Computed values

ZrTi$_{2}$N$_{3}$ (space group C2/c) by PBEsol -> conventional cell volume 245.1 Å³, number of atoms in the cell 24
PbSnSe2 (space group Cm) by vdW-DF3-opt2 -> conventional cell volume (8 atoms) 221.8 Å³, volume per atom 27.73 Å³
Lu$_{3}$AlO$_{6}$ (space group Pm) by PBEsol -> conventional cell volume 128.4 Å³, number of atoms in the cell 10, volume per atom 12.84 Å³
KSb$_{2}$NbO$_{6}$ (space group P4mm) by SevenNet-0+D3(BJ) (machine-learned potential) -> conventional cell volume 163.3 Å³, number of formula units Z 1
GaAlGe$_{2}$Si$_{4}$Te$_{2}$ (space group R3m) by r2SCANh -> conventional cell volume (hexagonal axes) 750.3 Å³, number of formula units Z 3, volume per atom 25.01 Å³
InGaSSe (space group P$\bar{6}$m2) by r2SCAN+D4 -> conventional cell volume 204.5 Å³, number of formula units Z 2, volume per atom 25.56 Å³
CoB$_{2}$O$_{4}$ (space group Pc) by r2SCAN -> conventional cell volume (Z = 2) 117.7 Å³, volume per atom 8.410 Å³
FeO (space group P4/nmm) by r2SCAN+rVV10 -> conventional cell volume (4 atoms) 38.04 Å³, volume per atom 9.510 Å³
InGaN$_{2}$ (space group P3m1) by PET-OMAD-S (machine-learned potential) -> conventional cell volume (4 atoms) 53.74 Å³
hexagonal diamond Si by WC -> conventional cell volume (4 atoms) 80.14 Å³
tetragonal CsSnBr$_{3}$ by PBEsol -> conventional cell volume (10 atoms) 378.8 Å³
Pd5Cu3 (space group P63/mcm) by HSE06 -> conventional cell volume (Z = 2) 229.1 Å³
Ir6Pt (space group R-3m) by PET-OMat-S (machine-learned potential) -> conventional cell volume (hexagonal axes, 21 atoms) 307.9 Å³, volume per atom 14.66 Å³
Pd$_{5}$Ge (space group C2/m) by r2SCAN -> conventional cell volume 358.6 Å³, number of formula units Z 4, volume per atom 14.94 Å³
CsRh$_{5}$Te$_{8}$ (space group C2/m) by r2SCAN+rVV10 -> conventional cell volume (Z = 2) 721.6 Å³, volume per atom 25.77 Å³
C$_{13}$H$_{10}$Br$_{2}$N$_{2}$O (space group P2$_{1}$2$_{1}$2) by r2SCAN+rVV10 -> conventional cell volume (56 atoms) 620.5 Å³
BiSb$_{2}$Se$_{4}$ (space group R$\bar{3}$m) by r2SCAN+rVV10 -> conventional cell volume (hexagonal axes, 21 atoms) 587.4 Å³
Sr2TiTaO6 (space group P4/mmm) by r2SCAN -> conventional cell volume (Z = 1) 125.8 Å³
Lu$_{2}$HgS$_{4}$ (space group Fd$\bar{3}$m) by r2SCAN -> conventional cell volume 1361 Å³, number of formula units Z 8
TaCu (space group R$\bar{3}$m) by PET-OMAD-S (machine-learned potential) -> conventional cell volume (hexagonal axes, 6 atoms) 89.99 Å³
Ti$_{2}$Co$_{3}$Al (space group Cmmm) by r2SCAN -> conventional cell volume 152.3 Å³, number of atoms in the cell 12
Cd$_{2}$Zr$_{3}$O$_{8}$ (space group C2/m) by SevenNet-0 (machine-learned potential) -> conventional cell volume (26 atoms) 385.1 Å³
NaCrSi$_{2}$O$_{6}$ pyroxene by PBEsol, at 300 K with vibrations, on the crystal relaxed again in that -> conventional cell volume (Z = 4) 424.8 Å³, volume per atom 10.62 Å³
Be3B7N7Te3 (space group P-3) by r2SCAN -> conventional cell volume (Z = 2) 557.6 Å³
SiGe (space group Amm2) by LDA -> conventional cell volume 329.5 Å³, number of formula units Z 8
Ca$_{2}$Mg$_{2}$Cu (space group Cmc2$_{1}$) by r2SCAN -> conventional cell volume (Z = 4) 520.6 Å³
alpha-quartz SiO$_{2}$ (space group P3$_{2}$21) by BKS (force field) -> conventional cell volume 114.4 Å³, number of formula units Z 3
InAlSe$_{3}$ (space group Cc) by r2SCAN -> conventional cell volume 543.2 Å³, number of formula units Z 4
V$_{4}$ZnInN$_{2}$ (space group P$\bar{6}$m2) by r2SCAN+rVV10+SOC -> conventional cell volume 97.09 Å³, number of formula units Z 1
Ca$_{4}$TeSe$_{3}$ (space group Pm$\bar{3}$m) by PET-OMAD-S (machine-learned potential) -> conventional cell volume 214.5 Å³, number of formula units Z 1
Au$_{3}$Cu (space group Pmmn) by HSE06 -> conventional cell volume (8 atoms) 130.7 Å³
szomolnokite (FeSO$_{4}$·H$_{2}$O) by r2SCAN -> conventional cell volume (36 atoms) 364.7 Å³